Simulation summary

compound & symmetry & functional & inversion energy by G0W0 (negative if inverted) [eV] & margin of the class by G0W0 [eV] \\
\hline
TiRaS$_{3}$ & P6$_{3}$/mmc, hexagonal & G0W0@HSE06 with spin-orbit coupling & 0.55 & 0.55 \\